First-principles data

Crystal  Space group  System  Theory  Remark  Substitution energy [eV]
2H epsilon-GaSe  -  Hf$_{Ga}$ center (site 1 of 2), 1 in 16  DFT (PBEsol)  doubtful: it includes the strain energy of another functional's geometry  0.80
InGaAl4As6  Pm  point defect B_Al (site 2 of 4), site fraction 1/16  PET-MAD-S 1.6 (machine-learned potential)  -  2.23